First-principles data

* GaMg2 (P-62c): r2SCAN meta-GGA conventional cell volume (18 atoms) 352.4 Å³, volume per atom 19.58 Å³
* TiLaO2Se (P4/mmm): DFT-LDA conventional cell volume (5 atoms) 77.76 Å³, volume per atom 15.55 Å³
* perovskite KZnF3 (Pm-3m): DFT (PBEsol) conventional cell volume 66.84 Å³, number of atoms in the cell 5, volume per atom 13.37 Å³
* In2GaB2N5 (Cm): MACE-MPA-0 (machine-learned potential) conventional cell volume 206.8 Å³, number of formula units Z 2, volume per atom 10.34 Å³